intermetallic MnCdAl2 (I4/mmm) (on the lattice of MnGaAl2) was studied in r²SCAN, where its density of states within about 0.2 eV of the Fermi level equals 0.491 states/eV per atom, its mean Fermi velocity equals 3.906 10⁵ m/s, its spin polarisation near the Fermi level equals -41.14 % and its largest spin moment on one atom equals 2.317 μB.
Within r2SCAN+rVV10 with HSE06 band edges, H in an interstitial position in indium aluminum arsenide In2AlAs3 (I-4m2) is found to have a transition level above valence band (+1/-1) of 0.74 eV and a transition level below conduction band (+1/-1) of 0.38 eV.